Calculated properties

tetragonal AgAuB2S4 in I-4, tetragonal; r2SCAN; E<sub>f</sub>: -0.2 eV/atom
BaCo2GaAs in Cmme, 2 + 2 superlattice; v2-sregTM; computed band-gap energy: 0.0 eV
Ba<sub>2</sub>CrN<sub>3</sub> in P-1, neutral point defect Vac<sub>Cr</sub>, Cr-rich; r2SCAN; unrelaxed defect formation energy: 9.77 eV; change in total magnetization: 2 Bohr magnetons
Sn(100) on MgGa2O4(001) (spinel structure); r2SCAN+rVV10 (remark: this method failed a lab check: a work of adhesion's change between two substrates); ideal work of separation: 0.39 J/m²; metal–substrate work of adhesion W<sub>a</sub> (not exceeding 2σ_metal): 0.39 J/m²; wetting angle: 110 degrees